Simulation summary

| formula | symmetry | theory | remark | result |
|---|---|---|---|---|
| BaAgAuGeSe4 | #5 | r²SCAN+SOC | The undoped crystal's own electrons and holes change the coefficient by 10 μV/K or more up to 10¹⁸ per cm³ at 600 K and up to 10¹⁹ at 900 K, and the second set's often at heavier doping and lower temperature too. Those values hang on the gap, and on giving electrons and holes the same relaxation time. r2SCAN usually makes a gap too narrow. HSE06 gives these bands a gap of 0.81 eV | conductivity-to-relaxation-time ratio (undoped, most conductive direction, 300 K) 0.00075 ×10¹⁸ per Ω m s; conductivity-to-relaxation-time ratio (undoped, most conductive direction, 600 K) 0.088 ×10¹⁸ per Ω m s; conductivity-to-relaxation-time ratio (undoped, most conductive direction, 900 K) 0.56 ×10¹⁸ per Ω m s; undoped conductivity-to-relaxation-time ratio in the second most conductive principal direction at 300 K 0.00064 ×10¹⁸ per Ω m s; undoped conductivity-to-relaxation-time ratio in the second most conductive principal direction at 600 K 0.071 ×10¹⁸ per Ω m s; undoped conductivity-to-relaxation-time ratio in the second most conductive principal direction at 900 K 0.42 ×10¹⁸ per Ω m s |
| RaCaNi | #11 | r²SCAN+rVV10 | - | formation energy 0.1 eV/atom |